{"compound": "Rh2In9", "space_group": "P21/c, No. 14", "method": "DFT-r2SCAN", "plasma energy [eV]": 3.32, "√⟨v_F²⟩ [×10⁵ m/s]": 5.49, "bulk resistivity × electron mean free path [×10⁻¹⁶ Ω m²]": 26.4, "minimum plasma energy ħω_p [eV]": 2.70, "maximum Drude plasma frequency [eV]": 3.71, "ρ_0λ along the best axis [×10⁻¹⁶ Ω m²]": 22.0}